DFT results

Formula; Symmetry; System; Method; Remark; Formation energy (EF = Eg/2) [eV]
Ga2SiSe; I-42d; B on Si's site, in the growth that favours it most; r2SCAN with HSE06 band edges; -; 0.66
GaAl₇N₈; Cm, #8; substitutional Mg impurity at the Al site, at (0.09, 0, 0.67) on Wyckoff site 2a, growth optimized to form this defect; r2SCAN with HSE06 band edges; further charges may be stable; 0.53
Lu₂WO₆; P2₁2₁2₁, #19; vacant O site, at (0.09, 0.84, 0.03) on Wyckoff site 4a, growth optimized to form this defect; r2SCAN with HSE06 band edges; -; -0.02
calcium ferrite-type MgAl2O4; Pnma; Mg vacancy, in the growth that favours it most; r2SCAN with HSE06 band edges; further charges may be stable; -1.61